{"formula": "Zn₂As₂O₇", "sg": "#12", "xc": "DFT (r2SCAN)", "unit cell volume (Z = 2) [Å³]": 261.6}
{"formula": "YRuZnH6", "sg": "F-43m", "xc": "DFT (r2SCAN)", "unit cell volume (36 atoms) [Å³]": 316.4}
{"formula": "Fe6CoNi5Pt2", "sg": "Amm2", "xc": "DFT (r2SCAN)", "unit cell volume (Z = 2) [Å³]": 335.6}
{"formula": "Zn₄Hf₃SnO₁₂", "sg": "#2", "xc": "DFT (r2SCAN)", "unit cell volume (20 atoms) [Å³]": 224.3}